Calculated properties

## Ga2CoGeO6 [C2/c]
r2SCAN+U results
hull distance: 35 meV atom⁻¹
crystallographic density Dx: 5.78 g cm⁻³